{"compound": "TlTaS3", "space_group": "Pnma, orthorhombic", "method": "HSE06+D3", "volume of the unit cell [Å³]": 439.6, "number of formula units Z": 4}
{"compound": "Mg2Zn2S3Se", "space_group": "P3m1, trigonal", "method": "DFT-HSE06", "unit cell volume [Å³]": 177.4, "number of formula units Z": 1, "volume per atom [Å³]": 22.17}
{"compound": "alpha-quartz silicon(IV) oxide", "space_group": "P3221, trigonal", "method": "PET-OMat-S (machine-learned potential)", "unit-cell volume (9 atoms) [Å³]": 119.6}
{"compound": "Sc2AlN3", "space_group": "I4/mmm, tetragonal", "method": "PET-OMAD-S (machine-learned potential)", "unit cell volume [Å³]": 123.9, "number of formula units Z": 2}
{"compound": "BiSbTe4", "space_group": "P3m1, trigonal", "method": "DFT-r2SCAN", "unit cell volume [Å³]": 639.4, "number of atoms in the cell": 18}
{"compound": "Cd4SnSe2Te3", "space_group": "C2, monoclinic", "method": "DFT-PBEsol", "unit-cell volume (Z = 2) [Å³]": 516.2}
{"compound": "DyCuAs2", "space_group": "P4/nmm, tetragonal", "method": "DFT-r2SCAN", "cell volume V (Z = 2) [Å³]": 148.3, "volume per atom [Å³]": 18.54}
{"compound": "Fe3Al4", "space_group": "I4/mmm, tetragonal", "method": "r2SCAN+rVV10", "conventional cell volume (14 atoms) [Å³]": 181.1}
{"compound": "BaCdO2", "space_group": "Pnma, orthorhombic", "method": "r2SCANh", "unit cell volume [Å³]": 269.0, "number of formula units Z": 4}
{"compound": "V2RuFe", "space_group": "P4/mmm, tetragonal", "method": "DFT-PBEsol", "conventional cell volume (Z = 1) [Å³]": 49.71}
{"compound": "LiBa4B3N6", "space_group": "R3m", "method": "DFT-r2SCAN", "volume of the unit cell (hexagonal axes, Z = 3) [Å³]": 738.8, "volume per atom [Å³]": 17.59}
{"compound": "KRb3Sr4Bi4", "space_group": "I4mm, tetragonal", "method": "DFT-PBEsol", "unit cell volume [Å³]": 1102, "number of formula units Z": 2}
{"compound": "In2Al2N3As", "space_group": "P3m1, trigonal", "method": "DFT-PBEsol", "unit cell volume (8 atoms) [Å³]": 125.0, "volume per atom [Å³]": 15.62}
{"compound": "PbCd4Te4Se", "space_group": "Imm2, orthorhombic", "method": "DFT-r2SCAN", "unit cell volume (Z = 2) [Å³]": 723.7, "volume per atom [Å³]": 36.18}
{"compound": "MgHg7SSe7", "space_group": "P3m1, trigonal", "method": "DFT-PBEsol", "remark": "doubtful: two programs disagree under PBEsol", "unit cell volume [Å³]": 449.2, "number of formula units Z": 1}
{"compound": "Sn6H12N3OP", "space_group": "R3m, rhombohedral", "method": "HSE06+D3", "unit cell volume (hexagonal axes) [Å³]": 1194, "number of atoms in the cell": 69, "volume per atom [Å³]": 17.30}
{"compound": "K2PdS2", "space_group": "Cmc21, orthorhombic", "method": "DFT-r2SCAN", "volume of the conventional unit cell [Å³]": 498.2, "number of formula units Z": 4, "volume per atom [Å³]": 24.91}
{"compound": "Ag2ZnSnS4", "space_group": "I-42m", "method": "DFT-r2SCAN", "unit cell volume [Å³]": 366.7, "number of formula units Z": 2}
{"compound": "PtMnO4", "space_group": "Cmmm", "method": "PET-OMat-S (machine-learned potential)", "volume of the unit cell (Z = 2) [Å³]": 128.5}
{"compound": "Sr3Ag2", "space_group": "R-3, rhombohedral", "method": "DFT-r2SCAN", "conventional cell volume (hexagonal axes, 45 atoms) [Å³]": 1611}
{"compound": "Al (aluminium)", "method": "PBE+D3(BJ)", "unit cell volume (4 atoms) [Å³]": 63.11}
{"compound": "RbAlSiO4", "space_group": "I-4, tetragonal", "method": "DFT-PBEsol", "unit-cell volume [Å³]": 228.6, "number of atoms in the cell": 14}
{"compound": "K2Ag(SeO4)2", "space_group": "C2/m, monoclinic", "method": "DFT-r2SCAN", "unit cell volume (26 atoms) [Å³]": 377.0}
{"compound": "LuHSe", "space_group": "P-6m2, hexagonal", "method": "DFT-r2SCAN", "cell volume V [Å³]": 46.68, "number of atoms in the cell": 3}
{"compound": "NbRh3Co3Al", "space_group": "Amm2, orthorhombic", "method": "DFT-HSE06", "cell volume V (16 atoms) [Å³]": 203.9}
{"compound": "CsSr2Au3", "space_group": "Cmcm, orthorhombic", "method": "DFT-r2SCAN", "cell volume V [Å³]": 784.1, "number of formula units Z": 4}
{"compound": "K2Na2SeTe", "space_group": "P4mm", "method": "SCAN", "volume of the unit cell [Å³]": 188.5, "number of atoms in the cell": 6}
{"compound": "Mn2WGa", "space_group": "Fm-3m, cubic", "method": "r2SCAN+rVV10", "cell volume [Å³]": 224.6, "number of atoms in the cell": 16}
{"compound": "SrAu2GeSe4", "space_group": "I222, orthorhombic", "method": "r2SCAN+rVV10", "volume of the conventional unit cell [Å³]": 422.4, "number of formula units Z": 2}
{"compound": "BaCoSb2", "space_group": "Cmcm, orthorhombic", "method": "r2SCAN+rVV10", "unit cell volume (Z = 4) [Å³]": 416.3, "volume per atom [Å³]": 26.02}
{"compound": "In4GaBN6", "space_group": "P3, trigonal", "method": "LAK", "volume of the conventional unit cell [Å³]": 159.7, "number of atoms in the cell": 12, "volume per atom [Å³]": 13.30}
{"compound": "PbHg4Se5", "space_group": "I-4m2, tetragonal", "method": "DFT-HSE06", "unit-cell volume (20 atoms) [Å³]": 629.6, "volume per atom [Å³]": 31.48}